Task: estimate the r2SCAN result for 121Sb Mössbauer spectroscopy of monoclinic Pd4SbSn (space group C2/m).
Answer: isomer shift (IS) at the Sb site relative to InSb 0.44 mm/s, electric quadrupole interaction parameter eQV_zz for antimony -7.37 mm/s, EFG tensor eigenvalue Vzz for Sb 16.8 ×10²¹ V/m² and asymmetry parameter of the electric field gradient at Sb 0.70